First-principles data

We ran hybrid DFT (HSE06) on SnLiF3 (No. 160) and found that its computed least direct gap is 5.21 eV, its computed band gap with spin-orbit coupling is 4.87 eV and its computed least direct gap with spin-orbit coupling is 5.19 eV.

When Cu3Pd2 (No. 139) is calculated with PET-MAD-S 1.6 (machine-learned potential), the lowest optical phonon at the zone centre (negative if imaginary) is 116.7 cm⁻¹.